rhombohedral Ga₂O₃ (0001)/Ag (111)
functional: r2SCAN+rVV10
remark: this method missed its lab check
out-of-plane static ε_r of the film: 17.8